Calculated properties

Formula & Symmetry & Theory & Remark & Result \\
\hline
KMgP & P4/nmm & r2SCAN meta-GGA & - & total spin moment 0.00 μB per formula unit \\
Ba4Ta25O40 & P2/m & r2SCAN meta-GGA & - & net magnetic moment 0.00 μB per formula unit \\
MnFeSn2 & P4/mmm & WC & not the ground state & total spin moment 3.57 μB per formula unit \\
NiFe$_3$Na$_4$O$_8$ & #166 & r2SCAN meta-GGA & another spin order may be lower & net magnetic moment 16.0 μB/formula unit \\
SrCrF6 & Fm-3m & r2SCAN+U & - & total magnetic moment 2.0 μB/formula unit \\
Ni$_4$PdCoFe$_2$ & #123 & HSE06 hybrid DFT & another spin order may be lower & magnetic moment 11.78 μB per formula unit \\
NiPtCo$_2$Fe$_2$ & #99 & DFT (PBE) & another spin order may be lower & total magnetic moment 9.93 μB per formula unit \\
Ti$_5$C$_2$S & #14 & r2SCAN meta-GGA & - & total magnetic moment 0.00 μB per formula unit \\
InS (indium(II) sulfide) & #12 & optB86b-vdW & - & magnetic moment 0.00 μB per formula unit \\
Rb2NaCeAt6 & Fm-3m & r2SCAN+rVV10 & - & total spin moment per formula unit 1.0 μB \\
AlMnCo$_2$ & #123 & DFT (PBEsol) & other calculations of this phase find no net moment & magnetic moment 4.03 μB/formula unit \\
triclinic CaGe$_2$O$_5$ & - & r2SCAN meta-GGA & - & net moment per formula unit 0.00 μB \\
CoIr & #187 & DFT-LDA & - & net moment per formula unit 1.55 μB \\
Ca(OH)$_2$ (calcium dihydroxide) & #31 & r2SCAN+D3 & - & total magnetic moment per formula unit 0.00 μB \\
NiTiSiO5 & Pnma & r2SCAN+U & - & total magnetic moment 0.00 μB per formula unit \\
3R-silver nickel oxide & #166 & r2SCAN meta-GGA & the magnetic order is undecided & total spin moment 1.0 μB per formula unit \\
AgTlK$_4$S$_4$ & #23 & r2SCAN meta-GGA & - & total magnetic moment 0.00 μB per formula unit \\
CrYP & #129 & r2SCAN meta-GGA & - & total magnetic moment 0.00 μB per formula unit \\
Ni4Pt5 & P1 & r2SCAN meta-GGA & - & M$_{tot}$ per f.u. 5.33 Bohr magnetons \\
Cs4Cd2TeSe3 & Cm & r2SCAN+rVV10 & - & total spin moment 0.00 μB per formula unit \\
PdCo$_2$GeSi$_2$ & #123 & DFT-LDA & another spin order may be lower & magnetic moment 0.70 μB per formula unit \\
Cu16AlB15OSe31 & P1 & r2SCANh & - & M$_{tot}$ per f.u. 0.00 Bohr magnetons \\
Ti4ZnN2 & P63/mmc & r2SCAN meta-GGA & the magnetic order is undecided & net moment per formula unit 0.68 μB \\
In$_7$Li$_3$ & #186 & r2SCAN meta-GGA & - & M$_{tot}$ per f.u. 0.00 Bohr magnetons \\
CoB2SnO6 & R-3 & HLE16 & - & total spin moment 3.0 μB/formula unit \\
ReSnSSe$_3$ & #6 & rVV10 & another spin order may be lower & magnetic moment 1.01 μB per formula unit \\
FeCu7 & Fm-3m & r2SCAN meta-GGA & not the ground state & magnetic moment 2.97 μB per formula unit \\
SnOHBr & #11 & r2SCAN+rVV10 & - & magnetic moment 0.00 μB/formula unit \\
Au5CoCu4Bi2 & Cm & DFT (PBEsol) & not the ground state & magnetic moment 1.44 μB per formula unit \\
NiVNb & #63 & DFT (PBE) & - & net moment per formula unit 0.00 μB \\
Cu$_5$Mn & #12 & r2SCAN meta-GGA & - & total magnetic moment 4.12 μB per formula unit \\
Ir$_2$La$_3$ & #148 & r2SCAN meta-GGA & - & net magnetic moment 0.00 μB per formula unit \\